TlNpCl6 (space group P-31c); r2SCAN+rVV10; magnitude of the Np spin magnetic moment with spin-orbit coupling: 1.95 μ_B; net spin magnetisation including spin-orbit coupling: 1.84 μB per formula unit
niobium vanadium oxide (Nb<sub>2</sub>VO<sub>6</sub>) (space group P4<sub>2</sub>/mnm), (110) surface, terminated by 3 O over Nb<sub>4</sub>V<sub>2</sub>O<sub>6</sub>, from the bulk band edges; HSE06; conduction band minimum below the vacuum level: 4.0 eV
Hf2TiO6 (space group P42/mnm); r2SCAN; modulus of rigidity: 112 GPa; tensile modulus: 289 GPa; Poisson ratio (ν): 0.29; density: 7.82 g/cc; modulus of hydrostatic compression: 226 GPa; universal anisotropy index A^U: 1.5
CaLaCuGaO5 (space group Cm); r2SCAN (remark: has imaginary modes; without LO-TO splitting); top zone-centre optical mode: 693 cm-1
Tl3SbS3 (space group R3m), holes; HSE06 + spin-orbit coupling; maximum S²σ/τ at 300 K: 13 ×10¹⁰ W/(m K² s); maximum S²σ/τ at 600 K: 35 ×10¹⁰ W/(m K² s); maximum S²σ/τ at 900 K: 52 ×10¹⁰ W/(m K² s)
Gd5Si3 (space group P63/mcm); optB88-vdW; total magnetic moment per atom: 4.6 μ_B/atom
Ca5Mn8O13 (space group R3m); r2SCAN+U; modulus of rigidity: 67.9 GPa; tensile modulus: 176 GPa; Poisson ratio (ν): 0.29; density: 4.53 g/cc; modulus of hydrostatic compression: 142 GPa; universal anisotropy index A^U: 0.20
strontium tantalum oxide (Sr<sub>2</sub>Ta<sub>15</sub>O<sub>32</sub>) (space group R-3); r2SCAN; total magnetic moment per atom: 0.0 μ_B/atom
potassium sodium tantalum oxide (KNaTa<sub>2</sub>O<sub>6</sub>) (space group Fm-3m), under biaxial strain of -3% in the (001) plane; HSE06+BSE; binding energy E<sub>bind</sub> of the lowest momentum-direct exciton: 0.463 eV; real part of the complex refractive index at 589 nm with excitonic effects: 2.292
lead mercury selenide (PbHgSe<sub>2</sub>) (space group P3m1); HSE06; calculated lowest direct bandgap: 1.10 eV
CaY2Ag3 (space group P4/mmm); r2SCAN; volume-specific absorption cross-section σ<sub>abs</sub>/V of a small sphere in H₂O (400–700 nm): 38 μm²/μm³; volume-specific absorption cross-section σ<sub>abs</sub>/V of a small sphere in H₂O (700–1350 nm): 6.4 μm²/μm³
CaCoTe<sub>2</sub>O<sub>8</sub> (space group Cmmm), (111) surface, terminated by a half layer of CoO<sub>2</sub> over O; r2SCAN+U; E<sub>CBM</sub> − E<sub>SS</sub> (lowest unoccupied surface state): 0.76 eV; directionally averaged tensile surface stress: -0.7 N/m
CaPt2GaGe (space group P4/nmm); r2SCAN (remark: elastically unstable); density: 10.2 g/cc
CaLaPt2Ni6B2 (space group P6/mmm), -2% biaxial strain in the (0001) plane; WC; DOS within ~0.4 eV of E<sub>F</sub>: 0.433 states/eV per atom; ΔE vs. the undeformed cell: 11.44 meV/atom; ⟨σ<sub>∥</sub>⟩ (tension positive): -6.869 GPa
higher manganese silicide Mn<sub>4</sub>Si<sub>7</sub>; r2SCAN; mean on-site interatomic force constant (IFC) for Mn: 322 N/m; mean on-site interatomic force constant (IFC) for Si: 205 N/m
zirconium tantalum telluride (ZrTaTe<sub>4</sub>) (space group P-3m1); r2SCAN+rVV10; formation energy from the elements: -0.7 eV atom⁻¹
SrCa2GeN (space group P4/mmm); r2SCAN; Ge 4s orbital occupancy per atom: 1.8; DOS-weighted average of E − E<sub>F</sub> over occupied Ge 4s states: -7.13 eV; Ge 4p orbital occupancy per atom: 4.0; DOS-weighted average of E − E<sub>F</sub> over occupied Ge 4p states: -0.71 eV; N 2p orbital occupancy per atom: 4.9; DOS-weighted average of E − E<sub>F</sub> over occupied N 2p states: -1.22 eV
Y-Ag-Ga compound YAg<sub>8</sub>Ga<sub>4</sub> (space group I4/mmm); r2SCAN; V<sub>zz</sub> at the Y nucleus: -0.66 ×10²¹ V/m²; η<sub>Q</sub>(Y): 0.00; V<sub>zz</sub> at the Ga nucleus: -2.41 ×10²¹ V/m²; η<sub>Q</sub>(Ga): 0.27; modulus of the gallium nuclear quadrupole coupling e²Qq/h: 9.95 MHz; highest Ga NQR frequency: 5.03 MHz
H<sub>2</sub>HgNCl (space group Pmma), -1% [010] uniaxial strain; HSE06+D3; softest optical mode frequency at q = 0 (negative if unstable): 39.32 cm-1
RbKGeSeS<sub>2</sub> (space group C2/m); HSE06; calculated electronic band gap: 3.0 eV
CoTiF6 (space group R-3); r2SCAN+U; Néel temperature: 3.7 K; T<sub>MF</sub>: 4.8 K; Θ<sub>CW</sub>: -5.9 K; magnon bandwidth: 0.93 meV; maximum magnon velocity: 0.60 km/s
SrRhPd2Ga4 (space group R-3m); r2SCAN; volume-specific absorption cross-section σ<sub>abs</sub>/V of a small sphere in H₂O (400–700 nm): 24 μm²/μm³; volume-specific absorption cross-section σ<sub>abs</sub>/V of a small sphere in H₂O (700–1350 nm): 6.0 μm²/μm³
As<sub>2</sub>S<sub>2</sub>Se, lead atom occupying an arsenic lattice site (site 2 of 2) in a sheet, 1 in every 8 substituted; mBEEF (remark: doubtful); E<sub>vac</sub> − E<sub>F</sub>: 6.2 eV
Nb-Ni-Cu compound NbNiCu<sub>2</sub> (space group P4mm); HSE06; calculated electronic band gap: 0.0 eV